{"compound": "hexagonal VInO3", "space_group": "P63/mmc, no. 194", "system": "cell parameters taken from VGaO3", "method": "DFT-r2SCAN", "magnetic moment [Bohr magnetons per atom]": 0.40}
{"compound": "monoclinic Na2PaSnSe4", "space_group": "P2/m, no. 10", "method": "r2SCAN+rVV10", "magnetic moment [Bohr magnetons per atom]": 0.12}
{"compound": "tetragonal ZrNiAu", "space_group": "I4mm, no. 107", "method": "DFT-r2SCAN", "calculated band-gap energy [eV]": 0.00}
{"compound": "orthorhombic InGa2Al3Sb6", "space_group": "Pmm2, no. 25", "method": "DFT-r2SCAN", "volume [A^3/atom]": 30.1}
{"compound": "monoclinic RbH5P2O8 (rubidium pentahydrogen diphosphate)", "space_group": "C2/c, no. 15", "method": "DFT-r2SCAN", "volume [A^3/atom]": 11.7}
{"compound": "Tb2TiO5", "space_group": "Pnma", "system": "at 300 K", "method": "DFT-r2SCAN", "frequency at 50% cumulative lattice thermal conductivity for 100 nm grains [1/cm]": 76, "frequency at 90% cumulative lattice thermal conductivity for 100 nm grains [1/cm]": 264}
{"compound": "tetragonal Ba2Pd3AgSb4", "space_group": "P-4m2, no. 115", "method": "HISS", "average DOS within approximately ±0.4 eV of the Fermi level [states/eV per atom]": 0.374}
{"compound": "rock-salt germanium selenide", "space_group": "Fm-3m, no. 225", "method": "r2SCAN+rVV10", "volumetric mass density [g cm⁻³]": 5.76, "cohesive energy [eV per atom]": 3.55, "total DOS at the Fermi energy [per eV per atom]": 0.003, "measured": "GeSe (Pnma): cohesive energy = 642 kJ/mol (heats of formation); GeSe (orthorhombic, Pnma): density = 5.52 g/cm³"}
{"compound": "orthorhombic BaB2Se6(001) with a rhombohedral BiFeO3(11-20) overlayer", "method": "r2SCAN+rVV10", "shortest nearest-neighbor distance across the interface [Å]": 2.55}
{"compound": "hexagonal Y3Al4Si2", "space_group": "P-62m, no. 189", "method": "DFT-r2SCAN", "minimum Al–Si interatomic distance [Å]": 2.68, "nearest-neighbour Al–Al distance [Å]": 2.73, "minimum Y–Al interatomic distance [Å]": 2.84}
{"compound": "orthorhombic CaScF5", "space_group": "Immm, no. 71", "method": "DFT-r2SCAN", "hydrostatic pressure coefficient of the energy gap [meV/GPa]": 52.6, "calculated derivative of the band gap with respect to ln V [eV]": -3.80, "calculated direct-gap volume deformation potential aV [eV]": -3.80, "hydrostatic bulk modulus [GPa]": 72.2}
{"compound": "orthorhombic NaCdP", "space_group": "Pnma, no. 62", "method": "DFT-r2SCAN", "volume [A^3/atom]": 20.9}
{"compound": "CuPt-ordered InGaP2", "space_group": "R3m", "system": "holes", "method": "HSE06 with spin–orbit coupling", "peak thermoelectric power factor per relaxation time at 300 K [×10¹⁰ W/(m K² s)]": 9.3, "peak thermoelectric power factor per relaxation time at 600 K [×10¹⁰ W/(m K² s)]": 32, "peak thermoelectric power factor per relaxation time at 900 K [×10¹⁰ W/(m K² s)]": 60}
{"compound": "orthorhombic Ba3Sr4O7", "space_group": "Immm, no. 71", "system": "Va(O)⁰, 4j, frac. coords. 0.5 0 0.07, μ_O at the O-rich limit", "method": "DFT-r2SCAN", "ΔEf without atomic relaxation [eV]": 6.86}
{"compound": "Ra3CeInS6", "space_group": "R-3c", "method": "r2SCAN+rVV10", "E_above_hull [meV atom⁻¹]": 0.0, "cohesive energy [eV per atom]": 4.84, "volumetric mass density [g cm⁻³]": 5.93, "energy of formation including the spin-orbit interaction [eV per atom]": -2.065}
{"compound": "Zr3As4", "space_group": "I-43d", "method": "DFT-PBEsol", "volume [A^3/atom]": 18.9}